Q: What does DFT (r2SCAN) give for ordered BaGa1.5Al2.5 [P-4m2, No. 115]?
A: The 5p-projected electron count per Ba site in the occupied bands is 5.9, the occupied Ba 5p band centre relative to E_F is -13.69 eV, the 4s-projected electron count per Ga site in the occupied bands is 1.1, the occupied Ga 4s band centre relative to E_F is -6.57 eV, the 4p-projected electron count per Ga site in the occupied bands is 2.4 and the occupied Ga 4p band centre relative to E_F is -3.08 eV.

Task: estimate the DFT (PBEsol) result for ZrNbCGa [P-3m1].
Answer: compression modulus 162 GPa

Task: estimate the DFT (r2SCAN) result for RbCd(NO2)3 [R3, No. 146].
Answer: c_V(298 K) 0.585 J g⁻¹ K⁻¹

Q: What does TASK give for Cs3PS4 [I-43m]?
A: The directional harmonic mean hole mass ⟨1/m_h*⟩⁻¹ is 2.790 m_e.

Task: estimate the DFT (r2SCAN) result for LaCu2Al2 [I4/mmm, No. 139].
Answer: optical dielectric constant (real part, 633 nm) -1.7 and imaginary part of the relative permittivity at 633 nm 15

Q: What does r²SCAN+rVV10 give for LiUNpSe4 [Imma, No. 74]?
A: The calculated band gap is 0.00 eV.

Q: What does DFT (r2SCAN) give for Sr5Ga2As [I4/mcm, No. 140]?
A: The shortest Ga–Ga distance is 2.53 angstrom, the minimum Sr–Ga interatomic distance is 3.29 angstrom and the minimum Sr–As interatomic distance is 3.46 angstrom.

Q: What does r²SCAN with HSE06 band edges give for a V_B center in PrBO3 [Pnma, No. 62] (in the growth that favours it most)?
A: The formation energy ΔE_f with the Fermi level at the center of the bandgap is 1.55 eV.

Task: estimate the r²SCAN+rVV10 with HSE06 band edges result for Te vacancy in Ag2HgSnTeSe3 [Cm] (in the growth that favours it most) (remark: further charges may be stable).
Answer: defect formation energy at the valence band maximum (q = 0) 1.31 eV

Q: What does DFT (r2SCAN) give for an Ir_Co center in TiCoPdGa [F-43m, No. 216] (1 in 8)?
A: The unit-cell parameter a is 6.070 angstrom, the mean dopant-site bond length (CN = 8) is 2.659 angstrom and the ΔV_atom/V_atom is 0.856 %.

Task: estimate the r²SCAN+SOC result for K3MnCrO8 [R3m, No. 160] (remark: The undoped crystal's own electrons and holes change the coefficient by 10 μV/K or more up to 10¹⁹ per cm³ at 900 K, and the second set's often at heavier doping and lower temperature too. Those values hang on the gap, and on giving electrons and holes the same relaxation time. r2SCAN usually makes a gap too narrow. HSE06 gives these bands a gap of 2.05 eV).
Answer: intrinsic electrical conductivity in the a direction divided by the relaxation time at 600 K 0.00059 ×10¹⁸ per Ω m s, intrinsic electrical conductivity in the a direction divided by the relaxation time at 900 K 0.021 ×10¹⁸ per Ω m s, relaxation-time-normalized electrical conductivity of the undoped crystal parallel to the c axis at 600 K 5.5e-05 ×10¹⁸ per Ω m s and relaxation-time-normalized electrical conductivity of the undoped crystal parallel to the c axis at 900 K 0.0022 ×10¹⁸ per Ω m s

Task: estimate the DFT-LDA result for Hg2Zn2Se3Te [P-4m2].
Answer: frequency of the lowest Γ-point optical mode (negative values denote imaginary frequencies) 14.95 cm⁻¹